According to r2SCAN+rVV10, interstitial C in In8As7P (F-43m) has a binding energy of one added C atom of -4.22 eV, a volume that one added C atom takes up of 20.3 Å³ and a change of the cell's net moment with one C atom added of 1.93 μB.
According to r2SCAN meta-GGA, interstitial C in Mo5B3 (I4/mcm) has a binding energy of one added C atom of -1.97 eV, a volume that one added C atom takes up of 6.9 Å³ and a change of the cell's net moment with one C atom added of 0.00 μB.